Simulation summary

We ran SevenNet-l3i5 (machine-learned potential) on IrCuS3 in C2/m and found that its cell volume V is 335.6 Å³ and its number of formula units Z is 4.
We ran r2SCAN+rVV10 on Rb2InTe2 in P21/c and found that its unit cell volume (20 atoms) is 853.6 Å³.